{"compound": "zirconium germanide Zr₅Ge₃", "space_group": "No. 193", "method": "r2SCAN-L", "cell volume [Å³]": 318.1, "number of formula units Z": 2, "volume per atom [Å³]": 19.88}
{"compound": "AlSbO₄ (aluminum antimonate)", "space_group": "No. 113", "method": "r2SCAN+rVV10", "cell volume [Å³]": 121.9, "number of formula units Z": 2}
{"compound": "potassium platinum silicide KPt₄Si₄", "space_group": "No. 97", "method": "r²SCAN", "cell volume [Å³]": 325.8, "number of formula units Z": 2}
{"compound": "SiC (silicon carbide)", "space_group": "No. 44", "method": "PET-OMat-S+D3(BJ) (machine-learned potential)", "cell volume [Å³]": 89.34, "number of formula units Z": 4, "volume per atom [Å³]": 11.17}
{"compound": "LaSbTe₃", "space_group": "No. 10", "method": "r2SCAN+rVV10", "cell volume (80 atoms) [Å³]": 2558}
{"compound": "intermetallic MgGa₆Al", "space_group": "No. 123", "method": "HSE", "cell volume [Å³]": 143.4, "number of atoms in the cell": 8, "volume per atom [Å³]": 17.92}
{"compound": "Sn7SiO4", "space_group": "P-4", "method": "r²SCAN", "cell volume (12 atoms) [Å³]": 319.7}
{"compound": "intermetallic NbMo₃Co₃", "space_group": "No. 187", "method": "PET-OMat-S (machine-learned potential)", "cell volume (Z = 1) [Å³]": 95.56, "volume per atom [Å³]": 13.65}
{"compound": "barium lanthanum indium oxide Ba₆La₂In₄O₁₅", "space_group": "No. 9", "method": "r²SCAN", "cell volume [Å³]": 1891, "number of atoms in the cell": 108}
{"compound": "W3Ni", "space_group": "Pm-3m", "method": "GGA-PBEsol", "cell volume (4 atoms) [Å³]": 57.62}
{"compound": "C8H18Cl4N2O4Pt", "space_group": "P21/c", "method": "r2SCAN+rVV10", "cell volume (74 atoms) [Å³]": 708.9}
{"compound": "Co2GeSi", "space_group": "P21", "method": "PET-OMat-S (machine-learned potential)", "cell volume [Å³]": 93.35, "number of atoms in the cell": 8}